Calculated properties

## interface between Cu (111) and WB (110) (α-MoB structure)
r²SCAN+rVV10 results
work of interfacial separation per unit area: 3.52 J/m2
W_ad (capped at 2γ_metal): 3.52 J/m2
equilibrium wetting angle θ_eq: 26 deg
vertical distance across the interface: 1.59 angstrom